DFT results

amorphous Sb33Ge14Te53 by r²SCAN+rVV10 (remark: a learned potential made the glass) -> harmonic heat capacity (500 K) 0.210 J/(g K), harmonic heat capacity (600 K) 0.210 J/(g K)
amorphous Zr59Ti16B25 by r²SCAN (remark: a learned potential made the glass) -> harmonic heat capacity (100 K) 0.206 J/(g K), harmonic heat capacity (150 K) 0.266 J/(g K), harmonic heat capacity (200 K) 0.302 J/(g K), harmonic heat capacity (250 K) 0.325 J/(g K), harmonic heat capacity (300 K) 0.340 J/(g K), harmonic heat capacity (400 K) 0.358 J/(g K)
amorphous (SnO2)0.51(ZnO)0.49 by r²SCAN+rVV10 (remark: a learned potential made the glass) -> harmonic heat capacity (100 K) 0.184 J/(g K), harmonic heat capacity (150 K) 0.268 J/(g K), harmonic heat capacity (200 K) 0.333 J/(g K), harmonic heat capacity (250 K) 0.381 J/(g K), harmonic heat capacity (300 K) 0.415 J/(g K), harmonic heat capacity (400 K) 0.459 J/(g K)
amorphous Co65B35 by r²SCAN (remark: a learned potential made the glass) -> harmonic heat capacity (100 K) 0.213 J/(g K), harmonic heat capacity (150 K) 0.320 J/(g K), harmonic heat capacity (200 K) 0.393 J/(g K), harmonic heat capacity (250 K) 0.443 J/(g K), harmonic heat capacity (300 K) 0.477 J/(g K), harmonic heat capacity (400 K) 0.520 J/(g K)
amorphous (HfO2)0.79(TiO2)0.21 by r²SCAN+rVV10 (remark: a learned potential made the glass) -> harmonic heat capacity (100 K) 0.125 J/(g K), harmonic heat capacity (150 K) 0.189 J/(g K), harmonic heat capacity (200 K) 0.240 J/(g K), harmonic heat capacity (250 K) 0.279 J/(g K), harmonic heat capacity (300 K) 0.307 J/(g K), harmonic heat capacity (400 K) 0.343 J/(g K)
amorphous (SiO2)0.624(La2O3)0.176(HfO2)0.2 by r²SCAN+rVV10 (remark: a learned potential made the glass) -> harmonic heat capacity (100 K) 0.179 J/(g K), harmonic heat capacity (150 K) 0.262 J/(g K), harmonic heat capacity (200 K) 0.326 J/(g K), harmonic heat capacity (250 K) 0.377 J/(g K), harmonic heat capacity (300 K) 0.418 J/(g K), harmonic heat capacity (400 K) 0.477 J/(g K)
amorphous Co73Nb14Fe13 by r²SCAN (remark: a learned potential made the glass) -> harmonic heat capacity (100 K) 0.222 J/(g K), harmonic heat capacity (150 K) 0.296 J/(g K), harmonic heat capacity (200 K) 0.333 J/(g K), harmonic heat capacity (250 K) 0.353 J/(g K), harmonic heat capacity (300 K) 0.364 J/(g K), harmonic heat capacity (400 K) 0.377 J/(g K)
amorphous W58Ta15B27 by r²SCAN (remark: a learned potential made the glass) -> harmonic heat capacity (500 K) 0.171 J/(g K), harmonic heat capacity (600 K) 0.174 J/(g K)